DFT results

At the r2SCAN level, In6Ga2Sn [C2/m] shows an E_f of 0.1 eV atom⁻¹.